PBEsol+DMFT gives triclinic Cr₃Se₄ (space group P1̄) a largest lasting moment of a d shell in the paramagnet of 3.350 μB and a largest instantaneous moment of a d shell of 3.583 μB. PBEsol+DMFT gives D022 niobium trialuminide (space group I4/mmm) a largest lasting moment of a d shell in the paramagnet of 0.055 μB and a largest instantaneous moment of a d shell of 1.700 μB. PBEsol+DMFT predicts that orthorhombic Rh₂Sn₃Si (space group Fmm2) has a largest lasting moment of a d shell in the paramagnet of 0.033 μB, a largest instantaneous moment of a d shell of 1.159 μB and a mass enhancement of the quasiparticles of 1.053. PBEsol+DMFT gives monoclinic WTiTe₄ (space group Cm) a largest lasting moment of a d shell in the paramagnet of 0.185 μB, a largest instantaneous moment of a d shell of 1.622 μB and a mass enhancement of the quasiparticles of 1.069. PBEsol+DMFT gives tetragonal Nb₃In (space group P4/mmm) a largest lasting moment of a d shell in the paramagnet of 0.070 μB, a largest instantaneous moment of a d shell of 1.759 μB and a mass enhancement of the quasiparticles of 1.104. PBEsol+DMFT predicts that quaternary Heusler CrFeCoGa (space group F-43m) has a largest lasting moment of a d shell in the paramagnet of 2.333 μB and a largest instantaneous moment of a d shell of 2.743 μB. PBEsol+DMFT predicts that cubic Mn₆InGaC₂ (space group Fm3̄m) has a largest lasting moment of a d shell in the paramagnet of 2.613 μB and a largest instantaneous moment of a d shell of 3.047 μB. PBEsol+DMFT predicts that CoAuCu3In (space group P3m1) (on the lattice of PdAuCu3In) has a largest lasting moment of a d shell in the paramagnet of 1.710 μB and a largest instantaneous moment of a d shell of 1.881 μB. PBEsol+DMFT predicts that trigonal CaMnF₆ (space group P312) has a largest lasting moment of a d shell in the paramagnet of 2.955 μB and a largest instantaneous moment of a d shell of 3.105 μB. PBEsol+DMFT gives cubic La₃CoO (space group Pm3̄m) a largest lasting moment of a d shell in the paramagnet of 1.876 μB and a largest instantaneous moment of a d shell of 1.984 μB. PBEsol+DMFT predicts that cubic Rb₃CoH₆ (space group Fm3̄m) (+2.4% biaxial strain parallel to (111)) has a largest lasting moment of a d shell in the paramagnet of 0.000 μB and a largest instantaneous moment of a d shell of 1.188 μB. PBEsol+DMFT predicts that tetragonal VAu₃ (space group I4/mmm) (remark: not the ground state) has a largest lasting moment of a d shell in the paramagnet of 3.048 μB and a largest instantaneous moment of a d shell of 3.281 μB. PBEsol+DMFT predicts that trigonal RbMgCrI₆ (space group P312) has a largest lasting moment of a d shell in the paramagnet of 3.368 μB and a largest instantaneous moment of a d shell of 3.547 μB. PBEsol+DMFT gives orthorhombic TiV₂SnO (space group Cmcm) a largest lasting moment of a d shell in the paramagnet of 0.324 μB, a largest instantaneous moment of a d shell of 1.895 μB and a mass enhancement of the quasiparticles of 1.393. PBEsol+DMFT predicts that CaFe2Si2 (space group I4/mmm) (-2% uniaxial strain along [100]) has a largest lasting moment of a d shell in the paramagnet of 1.159 μB, a largest instantaneous moment of a d shell of 2.014 μB and a mass enhancement of the quasiparticles of 2.577. PBEsol+DMFT predicts that tetragonal TiFe₂Sn (space group P4/mmm) (constrained to the TiFe₂Al lattice) has a largest lasting moment of a d shell in the paramagnet of 0.079 μB, a largest instantaneous moment of a d shell of 1.614 μB and a mass enhancement of the quasiparticles of 1.373.